Computed values

## rock-salt barium monoxide in Fm3̄m
DFT (PBEsol) results
unit cell volume (Z = 4): 165.4 Å³
volume per atom: 20.67 Å³

## rhombohedral ScInAl₂O₆ in R3
DFT (PBEsol) results
volume of the conventional unit cell (hexagonal axes): 309.3 Å³
number of atoms in the cell: 30

## hexagonal lanthanum monosulfide in P6₃/mmc
MACE-MPA-0 (machine-learned potential) results
volume of the unit cell (Z = 2): 104.1 Å³

## rhombohedral Sc₂PbTiO₆ in R3
r2SCAN+rVV10 results
conventional cell volume (hexagonal axes): 370.1 Å³
number of formula units Z: 3

## hexagonal LuCuGe in P6₃mc
r2SCAN meta-GGA results
volume of the unit cell (Z = 2): 105.8 Å³

## BeZnGa2As2Te2 in P2
r2SCAN meta-GGA results
unit cell volume: 771.8 Å³
number of formula units Z: 4

## hexagonal Ni₃Rh in P6₃/mmc
r2SCAN meta-GGA results
cell volume V: 92.00 Å³
number of formula units Z: 2

## monoclinic Sc₆AsP₂Sb₃ in C2/m
HSE06 hybrid DFT results
unit cell volume (Z = 2): 529.0 Å³
volume per atom: 22.04 Å³